formula	space group	method	remark	net moment per formula unit [μB]
MgSi₂Se₅	#1	r2SCAN+rVV10	-	0.00
LuAgOSe	P4/nmm	r2SCAN+D4	-	0.00
Ti₂InN	#164	DFT-r2SCAN	the magnetic order is undecided	0.01
LaCe₂Cu₄Si₄	#71	DFT-r2SCAN	-	0.00
NaScTe₂	#166	DFT-r2SCAN	-	0.00
Ti₂Cu₃Ga	#10	DFT-HSE06	another spin order may be lower	3.28
double perovskite Bi₂FeCrO₆	-	r2SCAN+U	-	2.0
BeReN₂	#186	DFT-r2SCAN	-	0.00
Fe3CoPtNi7	Pmmm	v2-sregTM	another spin order may be lower	15.75
FeRu	#166	DFT-r2SCAN	not the ground state	2.51
TaRhNiMn	#119	DFT-PBEsol	not the ground state	2.77
CuSnO₃	#14	r2SCAN+rVV10	-	0.00
TiCrN₂	#156	r2SCAN+rVV10	another spin order may be lower	2.77
2H-BaMnO₃	#194	WC	not the ground state	3.0
Ti₄NiAl₁₁	#99	DFT-r2SCAN	the magnetic order is undecided	0.00
vacancy-ordered double perovskite Rb₂PtI₆	-	r2SCAN+rVV10	-	0.00